formula	space group	case	theory	result
In5Ru4Fe	P4/mmm, tetragonal	at 5 gigapascals	PBEsol+DMFT	largest local d moment surviving at long times in the paramagnet 1.955 Bohr magnetons; maximum instantaneous local moment of a d shell 2.373 Bohr magnetons; mass enhancement factor 2.588
Al3Nb2Hf4C3	C2/c, monoclinic	Zn substituting for Al (ZnAl) (site 2 of 2), sublattice concentration 1/6	PBEsol+DMFT	largest local d moment surviving at long times in the paramagnet 0.091 Bohr magnetons; maximum instantaneous local moment of a d shell 1.692 Bohr magnetons
VZr4C3N2	R-3m, rhombohedral	-	PBEsol+DMFT	largest local d moment surviving at long times in the paramagnet 0.183 Bohr magnetons; maximum instantaneous local moment of a d shell 1.772 Bohr magnetons; mass enhancement factor 1.111
MnIn2S2Se2	P1	-	PBEsol+DMFT	largest local d moment surviving at long times in the paramagnet 4.789 Bohr magnetons; maximum instantaneous local moment of a d shell 4.811 Bohr magnetons
Rh3Ga	I4/mmm, tetragonal	-	PBEsol+DMFT	largest local d moment surviving at long times in the paramagnet 0.117 Bohr magnetons; maximum instantaneous local moment of a d shell 1.283 Bohr magnetons; mass enhancement factor 1.182
V2MoTiN4	P-6m2	on the lattice of V2MoCrN4	PBEsol+DMFT	largest local d moment surviving at long times in the paramagnet 0.312 Bohr magnetons; maximum instantaneous local moment of a d shell 1.768 Bohr magnetons; mass enhancement factor 1.337
Co5Ir2Ru3	P3m1, trigonal	-	PBEsol+DMFT	largest local d moment surviving at long times in the paramagnet 0.851 Bohr magnetons; maximum instantaneous local moment of a d shell 1.642 Bohr magnetons; mass enhancement factor 1.991
NiBa3O4	R-3c, rhombohedral	+2.4% [11-20] uniaxial strain, lateral dimensions fixed	PBEsol+DMFT	largest local d moment surviving at long times in the paramagnet 1.881 Bohr magnetons; maximum instantaneous local moment of a d shell 1.925 Bohr magnetons
RhSrSi	P4/nmm, tetragonal	-	PBEsol+DMFT	largest local d moment surviving at long times in the paramagnet 0.027 Bohr magnetons; maximum instantaneous local moment of a d shell 1.132 Bohr magnetons; mass enhancement factor 1.019
Fe2CoMn	P4/mmm, tetragonal	[001] axis strained uniaxially by +0.75%	PBEsol+DMFT	largest local d moment surviving at long times in the paramagnet 1.770 Bohr magnetons; maximum instantaneous local moment of a d shell 2.533 Bohr magnetons
Pd2PtMn	P4/mmm, tetragonal	-	PBEsol+DMFT	largest local d moment surviving at long times in the paramagnet 3.962 Bohr magnetons; maximum instantaneous local moment of a d shell 4.063 Bohr magnetons
NiRbCsC2	P-6m2, hexagonal	-	PBEsol+DMFT	largest local d moment surviving at long times in the paramagnet 0.000 Bohr magnetons; maximum instantaneous local moment of a d shell 0.924 Bohr magnetons